Computed values

| compound | symmetry | system | functional | remark | result |
|---|---|---|---|---|---|
| barium manganese arsenide BaMn$_2$As$_2$ | I4/mmm | - | r2SCAN+rVV10 | in its own antiferromagnetic order | magnetization M 0.0 μ_B/atom |
| intermetallic CsK$_2$Bi | Fm-3m | - | r2SCAN+rVV10 | - | E$_{hull}$ 0.0 meV/atom; cohesive energy 1.84 eV atom⁻¹; crystal density 4.26 g/cc; spin-orbit-corrected formation energy per atom -0.536 eV atom⁻¹ |
| molybdenum iron arsenide MoFeAs$_2$ | Pmc2$_1$ | - | r2SCAN | - | ρλ product along the least favorable axis 53.7 ×10⁻¹⁶ Ω m²; current spin polarization 11 % |
| Al$_2$Ir$_2$NiFeTi$_2$ | P-4m2 | - | r2SCAN | - | Ir 5d orbital occupancy per atom 8.1; occupied Ir 5d band center relative to the Fermi level -3.78 eV; Al 3p orbital occupancy per atom 2.5; occupied Al 3p band center relative to the Fermi level -4.03 eV |
| Ag$_3$PO$_4$ (112) | I-42m | outermost layer 3 O, subsurface Ag$_3$P, from the bulk band edges | HSE06 | - | surface ionisation energy 6.9 eV |
| gadolinium hafnium oxide Gd$_2$HfO$_5$ | C2/c | at 300 kelvin | r2SCAN | - | grain-interior phonon thermal conductivity parallel to a at 100 nm grain size 1.8 W/mK; single-grain lattice thermal conductivity κ$_l$ (b axis, 100 nm grain) 1.7 W/mK; lattice contribution to the thermal conductivity along c within one grain of size 100 nm 1.6 W/mK |
| intermetallic BaPt$_3$Ni$_2$ | P6/mmm | - | OFR2 | - | DOS within ~0.2 eV of E$_F$ 0.839 states/eV per atom |
| thallium hafnium selenide Tl$_2$HfSe$_3$ | P2$_1$/m | substitutional vanadium on the Hf site | r2SCAN+rVV10 with HSE06 band edges | further charges may be stable | number of unpaired electrons in the -1 charge state 2; number of unpaired electrons in the -2 charge state 3 |
| CaF2-type Al$_2$Pt | - | Zn$_{Pt}$ center, on 1 of 8 sublattice sites | r2SCAN | - | substitutional energy 2.6 eV |
| CrPb$_2$SbO$_6$ | C2/m | - | LDA+U | - | calculated bandgap energy 1.3 eV |
| intermetallic Nb$_2$Mo$_8$Mn | C2/m | - | r2SCAN | - | calculated bandgap energy 0.0 eV |
| Li4Cu3Mn(PO4)4 | Pm | - | r2SCAN+U | - | O 2p orbital occupancy per atom 5.1; O 2p-band center vs. VBM (occupied states) -4.32 eV |
| intermetallic TiPd$_3$Zn | C2/m | - | r2SCAN | - | E$_{hull}$ 73 meV/atom; cohesive energy 4.25 eV atom⁻¹; crystal density 9.80 g/cc |
| Si(SeO3)2 | P21/c | - | r2SCAN | - | RMS atomic displacement (Si, a axis, 298 K) 0.062 Å; rms displacement of Si along the b axis at 298 K 0.077 Å; Si c-axis RMS displacement at 298 K 0.071 Å; RMS atomic displacement (Se, a axis, 298 K) 0.068 Å; rms displacement of Se along the b axis at 298 K 0.079 Å; Se c-axis RMS displacement at 298 K 0.074 Å |
| zinc rhenium fluoride ZnReF$_6$ | R-3 | - | r2SCAN | - | average volume per atom 13 Å³ per atom |
| intermetallic YPtIn | P-62m | - | r2SCAN | - | mean Bader charge on yttrium atoms 1.74 e; mean Bader charge on platinum atoms -1.82 e; mean Bader charge on indium atoms 0.08 e |